DFT results

[r2SCAN+rVV10] triclinic C16H10F4I2N6O2 [P-1, No. 2]: nearest neighbours (C–I) = 2.09 Å
[r²SCAN] orthorhombic SrLaPd2In4 [Amm2, No. 38]: nearest neighbours (Pd–In) = 2.80 Å, nearest neighbours (La–Pd) = 3.02 Å, nearest neighbours (Sr–Pd) = 3.03 Å
[r²SCAN] monoclinic LiAgV2O4F4 [P2/c, No. 13]: nearest neighbours (V–O) = 1.61 Å, nearest neighbours (V–F) = 1.84 Å, nearest neighbours (Li–F) = 1.99 Å, nearest neighbours (Ag–O) = 2.33 Å
[r2SCAN+rVV10] orthorhombic FrHgCmSe3 [Cmcm, No. 63]: nearest neighbours (Hg–Se) = 2.60 Å, nearest neighbours (Cm–Se) = 2.95 Å, nearest neighbours (Fr–Se) = 3.67 Å
[r2SCAN+rVV10] orthorhombic NdUBr6 [Amm2, No. 38]: nearest neighbours (Nd–Br) = 2.92 Å, nearest neighbours (U–Br) = 2.93 Å
[r²SCAN] monoclinic AgRuF5 [C2/c, No. 15]: nearest neighbours (Ru–F) = 1.88 Å, nearest neighbours (Ag–F) = 2.41 Å
[r²SCAN] tetragonal PtIn5 [I4/mcm, No. 140]: nearest neighbours (Pt–In) = 2.75 Å
[r²SCAN] Ni9ZnSi2 [P4/mmm]: nearest neighbours (Ni–Si) = 2.41 Å, nearest neighbours (Ni–Ni) = 2.44 Å, nearest neighbours (Ni–Zn) = 2.47 Å
[r2SCAN+rVV10] monoclinic Nd3S2Cl5 [P2_1/c, No. 14]: nearest neighbours (Nd–S) = 2.75 Å, nearest neighbours (Nd–Cl) = 2.80 Å
[r²SCAN] orthorhombic Ba3Ni2Al2 [Pbcm, No. 57]: nearest neighbours (Ni–Al) = 2.51 Å, nearest neighbours (Ba–Ni) = 2.91 Å, nearest neighbours (Ba–Al) = 3.15 Å
[r2SCAN+rVV10] tetragonal ZrTiGe2Te2 [P4mm, No. 99]: nearest neighbours (Ge–Ge) = 2.61 Å, nearest neighbours (Ti–Ge) = 2.73 Å, nearest neighbours (Zr–Ge) = 2.86 Å, nearest neighbours (Ti–Te) = 2.88 Å, nearest neighbours (Zr–Te) = 2.93 Å
[r²SCAN] monoclinic Sc4Ru2Sn5 [P2/m, No. 10]: nearest neighbours (Sc–Ru) = 2.66 Å, nearest neighbours (Ru–Sn) = 2.73 Å, nearest neighbours (Sn–Sn) = 3.08 Å